1. trigonal Rb2SeO3 (No. 150): r2SCAN Rb 4p PDOS per atom integrated over occupied states 6.0, mean energy of the filled rubidium 4p states measured from the valence band edge -9.31 eV, Se 4p PDOS per atom integrated over occupied states 2.2, mean energy of the filled selenium 4p states measured from the valence band edge -4.36 eV, O 2p PDOS per atom integrated over occupied states 5.0, mean energy of the filled oxygen 2p states measured from the valence band edge -1.94 eV
2. monoclinic Sc6As2TeSe3 (No. 12): r2SCAN mean net atomic charge of Sc from Bader analysis 1.61 e, mean net atomic charge of As from Bader analysis -1.90 e, mean net atomic charge of Te from Bader analysis -1.34 e, mean net atomic charge of Se from Bader analysis -1.50 e